Calculated properties

With MACE-MPA-0 (machine-learned potential), we obtain for In4PAsSb2 [Cm] a unit cell volume of 512.2 Å³ and a number of atoms in the cell of 16.
With r²SCAN+D3(BJ), we obtain for SnSSe [P63mc] a unit cell volume of 147.2 Å³ and a number of formula units Z of 2.